DFT results

Fm-3m Co2MnSi(211) on I4122 CdAs2(100)
functional: r2SCAN+rVV10
remark: this method failed a lab check: work of separation
work of separation (WoS): 2.32 J/m²